[r²SCAN] orthorhombic MgZr6Fe2 (space group #71): convex hull distance ΔE_hull = 147 meV per atom, cohesive energy (E_coh) = 4.94 eV per atom, DOS at E_F = 0.82 per eV per atom, Sommerfeld constant without mass enhancement = 17.46 mJ/(mol K²), ρ = 6.15 g cm⁻³
[r²SCAN] elpasolite dipotassium sodium hexafluoroaluminate (K2NaAlF6): constant-volume heat capacity at 50 K = 48 J/(mol K), constant-volume heat capacity at 100 K = 111 J/(mol K), constant-volume heat capacity at 200 K = 180 J/(mol K), constant-volume heat capacity at 298 K = 211 J/(mol K), constant-volume heat capacity at 600 K = 238 J/(mol K), constant-volume heat capacity at 1000 K = 245 J/(mol K)
[PBEsol+DMFT] TiRuP2O8 (space group Amm2): Sommerfeld coefficient γ = 6.89 mJ/(mol K²)
[PBEsol+DMFT] orthorhombic Ni3Zn3Ga2 (space group #47): Sommerfeld coefficient γ = 8.416 mJ/(mol K²)
[r²SCAN] monoclinic Sc5ZrAs6 (space group #12): convex hull distance ΔE_hull = 0.0 meV per atom, cohesive energy (E_coh) = 5.15 eV per atom, DOS at E_F = 0.19 per eV per atom, Sommerfeld constant without mass enhancement = 5.4 mJ/(mol K²), ρ = 5.19 g cm⁻³
[r2SCAN+rVV10] orthorhombic Ca2LaIr (space group #38): convex hull distance ΔE_hull = 68 meV per atom, cohesive energy (E_coh) = 4.40 eV per atom, DOS at E_F = 0.49 per eV per atom, Sommerfeld constant without mass enhancement = 4.60 mJ/(mol K²), ρ = 5.19 g cm⁻³, SOC-corrected formation energy = -0.309 eV per atom
[PBEsol+DMFT] YPd2Bi (space group Pm-3m): Sommerfeld coefficient γ = 3.752 mJ/(mol K²)
[r²SCAN] LaAg3Au (space group I4mm): convex hull distance ΔE_hull = 56 meV per atom, cohesive energy (E_coh) = 3.52 eV per atom, DOS at E_F = 0.41 per eV per atom, Sommerfeld constant without mass enhancement = 4.80 mJ/(mol K²), ρ = 9.84 g cm⁻³, SOC-corrected formation energy = -0.334 eV per atom
[PBEsol+DMFT] orthorhombic TiCo6Pt5 (space group #65): Sommerfeld coefficient γ = 169.9 mJ/(mol K²)
[r²SCAN] TaW (space group Fd-3m): constant-pressure heat capacity at 300 K = 49.2 J/(mol K), mass-specific heat capacity at 300 K = 0.135 J/g·K, electronic heat capacity = 1.0 J/(mol K)
[PET-OMat, harmonic, at constant volume, on a structure that the potential relaxed and DFT didn't] monoclinic Y2RuO6 (space group #15): lattice specific heat C_v at 298 K (harmonic phonons, ML potential) = 177.3 J/(mol K)
[PBEsol+DMFT] orthorhombic WCrNi6 (space group #25): Sommerfeld coefficient γ = 35.176 mJ/(mol K²)
[PBEsol+DMFT] hexagonal MoNiAs (space group #189): Sommerfeld coefficient γ = 8.283 mJ/(mol K²)
[r²SCAN] ZrMn6Sn6 (space group P6/mmm): phonon contribution to the entropy (T = 50 K) = 55 J/(mol K), phonon contribution to the entropy (T = 100 K) = 176 J/(mol K), phonon contribution to the entropy (T = 200 K) = 361 J/(mol K), phonon contribution to the entropy (T = 298 K) = 484 J/(mol K), phonon contribution to the entropy (T = 600 K) = 705 J/(mol K), phonon contribution to the entropy (T = 1000 K) = 870 J/(mol K)
[r²SCAN] Li3CmSb2 (space group P-3m1): convex hull distance ΔE_hull = 0.0 meV per atom, cohesive energy (E_coh) = 3.19 eV per atom, DOS at E_F = 0.03 per eV per atom, Sommerfeld constant without mass enhancement = 0.08 ×10⁻⁴ k_B/K per atom, ρ = 6.45 g cm⁻³, M_tot = 7 μB per formula unit
[PBEsol+DMFT] tetragonal Y2Co4Si3P (space group #99), uniaxially strained by -2% along [110]: Sommerfeld coefficient γ = 21.57 mJ/(mol K²)